DFT results

Q: What does r2SCAN meta-GGA give for cubic La-Au-Sn compound LaAu2Sn in Fm-3m, cubic?
A: The conventional cell volume (16 atoms) is 377.1 Å³.

Task: estimate the PET-MAD-S 1.6+D3(BJ) (machine-learned potential) result for orthorhombic potassium lithium fluoride KLi2F3 in Immm, orthorhombic.
Answer: conventional cell volume 133.9 Å³ and number of formula units Z 2

Task: estimate the SevenNet-0 (machine-learned potential) result for monoclinic As2 Ba1 Hf1 O8 in C2/m, monoclinic.
Answer: conventional cell volume 399.5 Å³, number of formula units Z 2 and volume per atom 16.65 Å³

Task: estimate the r2SCAN meta-GGA result for cubic potassium niobium ruthenium oxide K2NbRuO6 in Fm-3m, cubic.
Answer: conventional cell volume 486.4 Å³ and number of formula units Z 4

Task: estimate the DFT (PBEsol) result for rhombohedral Mg-Rh-Pd-Au compound Mg4RhPd2Au in R-3m, rhombohedral.
Answer: conventional cell volume (hexagonal axes, Z = 3) 375.3 Å³

Q: What does r2SCAN meta-GGA give for rhombohedral manganese vanadium fluoride MnVF6 in R-3, rhombohedral?
A: The conventional cell volume (hexagonal axes) is 300.1 Å³ and the number of atoms in the cell is 24.

Task: estimate the DFT (PBEsol) result for monoclinic bismuth iron oxide BiFeO3 in Pm, monoclinic (remark: not the ground state).
Answer: conventional cell volume 66.97 Å³ and number of atoms in the cell 5

Q: What does MACE-MPA-0 (machine-learned potential) give for monoclinic Pt-Pd-Ni compound PtPd2Ni6 in C2/m, monoclinic?
A: The conventional cell volume is 226.1 Å³, the number of atoms in the cell is 18 and the volume per atom is 12.56 Å³.

Task: estimate the r2SCAN meta-GGA result for tetragonal Fe-Ir compound Fe8Ir in I4/mmm, tetragonal.
Answer: conventional cell volume (Z = 2) 218.2 Å³ and volume per atom 12.12 Å³

Q: What does r2SCAN+rVV10 give for Pa2CCl in R-3m?
A: The conventional cell volume (hexagonal axes, 12 atoms) is 222.5 Å³ and the volume per atom is 18.54 Å³.

Task: estimate the DFT (PBEsol) result for cubic La-Ag compound LaAg5 in F-43m, cubic.
Answer: conventional cell volume 472.6 Å³ and number of formula units Z 4

Task: estimate the r2SCAN meta-GGA result for Mn2Co3Pt7 in P-3m1.
Answer: conventional cell volume 171.7 Å³ and number of formula units Z 1

Q: What does r2SCAN meta-GGA give for Tl-1212 TlBa2YCu2O7?
A: The conventional cell volume (Z = 1) is 185.8 Å³.

Q: What does BEEF-vdW give for ferroelectric Sn2P2S6?
A: The conventional cell volume is 519.4 Å³, the number of formula units Z is 2 and the volume per atom is 25.97 Å³.

Task: estimate the r2SCAN meta-GGA result for SiP2O7 in P63/m.
Answer: conventional cell volume 232.0 Å³ and number of atoms in the cell 20

Task: estimate the r2SCAN meta-GGA result for hexagonal molybdenum nitride Mo13N24 in P-6m2, hexagonal.
Answer: conventional cell volume (Z = 1) 351.9 Å³